Formula & Space group & Functional & Result \\
\hline
KVOF$_4$ & P2$_1$/c, #14 & DFT (r2SCAN) & rms displacement u$_{rms}$ of K along [100] at T = 298 K 0.169 Å; root mean square displacement (RMSD) of K along the crystallographic b axis at 298 K 0.164 Å; u$_{rms}$ of K along c at 298 K 0.174 Å; rms displacement u$_{rms}$ of V along [100] at T = 298 K 0.149 Å; root mean square displacement (RMSD) of V along the crystallographic b axis at 298 K 0.129 Å; u$_{rms}$ of V along c at 298 K 0.117 Å \\
Li6Gd(BO3)3 & P21/c & DFT (r2SCAN) & rms displacement u$_{rms}$ of Li along [100] at T = 298 K 0.113 Å; root mean square displacement (RMSD) of Li along the crystallographic b axis at 298 K 0.119 Å; u$_{rms}$ of Li along c at 298 K 0.129 Å; rms displacement u$_{rms}$ of Gd along [100] at T = 298 K 0.070 Å; root mean square displacement (RMSD) of Gd along the crystallographic b axis at 298 K 0.070 Å; u$_{rms}$ of Gd along c at 298 K 0.070 Å \\